Computed values

Crystal; Symmetry; Theory; Result
K2Lu2MnO5; P3m1; r2SCAN meta-GGA; "unit cell volume 294.8 Å³; number of formula units Z 2; volume per atom 14.74 Å³"
Ga2Te2S3; C2/m; HSE06+D3; unit cell volume (14 atoms) 371.0 Å³